Simulation summary

compound; symmetry; system; functional; remark; migration barrier for Li by vacancies along the easiest path, by HSE06 [eV]
Li2FeP4O12; Pc; ion: Li, by: vacancy, directions: 1; HSE06 (on a learned potential's structures, which DFT didn't relax again where its forces were small, with any size correction from that potential's own relaxations, and in HSE06's lattice); here with no correction for the supercell's size; 1.01